First-principles data

We ran r2SCAN on Mg4Ga5Al2 (P2/m, #10) and found that its electric field gradient V_zz at Al is 1.17 ×10²¹ V/m², its Al quadrupolar asymmetry parameter η_Q is 0.80, its magnitude of the Al quadrupole coupling constant is 4.16 MHz and its highest ν_NQR(Al) is 1.14 MHz.
When Ga3NSb2 (F222, #22) is calculated with HSE06, the mean atomic volume is 21.9 Å3/atom.
We ran r2SCAN on Ir6Al2B (Fm-3m) and found that its interband part of Im ε(ω) at a photon energy of 3 eV is 19 and its interband part of Im ε(ω) at a photon energy of 5 eV is 10.
When the (130) facet of Ag2PdPtS4 (Cmmm, #65) is calculated with r2SCAN (remark: perhaps lowered by a distortion), the surface formation energy is 0.56 J/m2.
When Cs2RhF5 (P4/mmm) is calculated with r2SCAN, the maximum local spin moment is 0.000 μ_B.
We ran r2SCAN on Ni3CuN (Pm-3m, #221) and found that its modulus of elasticity in shear is 80.8 GPa, its E is 216 GPa, its Poisson ratio (ν) is 0.34, its ρ is 8.30 g/cc, its bulk modulus under hydrostatic loading is 219 GPa and its universal elastic anisotropy index is 0.60.
We ran r2SCAN+rVV10 and r2SCAN on orthorhombic antiperovskite Sr3SiO and found that its average LO phonon energy is 32 meV.
When tetragonal WO3 (001) covered by NaCl-type NaH (100) is calculated with r2SCAN+rVV10, the separation work is 0.36 J/m2, the shortest film–substrate distance is 2.44 angstrom and the interfacial dipole shift is -2.06 eV.